First-principles data

MgZnO2 in P4/mmm, +4.5% shear strain between [001] and [100] / PBEsol / polycrystalline P-wave velocity 7.543 km/s / aggregate shear-wave velocity V_S 4.251 km/s / Debye temperature Θ_D from the average sound velocity 663.8 K
cubic Rb₂S / PET-OMAD-S (machine-learned potential) / polycrystalline P-wave velocity 3.122 km/s / aggregate shear-wave velocity V_S 1.569 km/s / Debye temperature Θ_D from the average sound velocity 156.3 K
Rh₂AlZn in P4/mmm / PBEsol / polycrystalline P-wave velocity 6.072 km/s / aggregate shear-wave velocity V_S 3.326 km/s / Debye temperature Θ_D from the average sound velocity 468.3 K
NbMo₃ in Fm3̄m / PBEsol / polycrystalline P-wave velocity 6.378 km/s / aggregate shear-wave velocity V_S 3.350 km/s / Debye temperature Θ_D from the average sound velocity 444.5 K